At the r²SCAN+U level, AgMnP2O8 in P-1 shows an elastic modulus c45 of 12.9 GPa, an elastic modulus c46 of 10.9 GPa and an elastic modulus c56 of 22.1 GPa. According to DFT (r2SCAN), GaSr3N3 in P63/m has a static dielectric constant ε0 of 14.1. At the the study of doping limits (r²SCAN, against HSE06's band edges) level, CuLuO2 in P63/mmc shows a p-type pinning level E_pin − E_VBM of -0.19 eV and an n-type dopability limit below the conduction-band minimum (CBM) of 1.67 eV. At the DFT (r2SCAN) level, SnInLa14 in P4/mmm shows a volume of 35.0 A^3/atom. According to r²SCAN+U, FeBiCaO4 in Pca21 has a total magnetic moment per atom of 0.00 μ_B/atom. At the DFT (r2SCAN) level, SnGdLi in P63mc shows a Gd 5d contribution to N(EF) in states per eV per Gd atom of 0.27, a Gd 4f contribution to N(EF) in states per eV per Gd atom of 0.011, a Sn 5s contribution to N(EF) in states per eV per Sn atom of 0.002 and a Sn 5p contribution to N(EF) in states per eV per Sn atom of 0.090. At the hybrid DFT (HSE06) level, C13H12Br2N4OPb in P-1 shows a calculated band-gap energy of 3.06 eV. At the r²SCAN+rVV10 with HSE06 band edges level, a carbon-for-arsenic substitution (C_As) in MgBa2As2 in Cmc21 (Wyck. 4a, frac. coords. 0 0.17 0.71) shows a (+/0) thermodynamic transition level above the valence band edge of 0.05 eV, a (+/0) thermodynamic transition level below the conduction band edge of 1.41 eV, a (0/-) thermodynamic transition level above the valence band edge of 0.87 eV and a (0/-) thermodynamic transition level below the conduction band edge of 0.59 eV.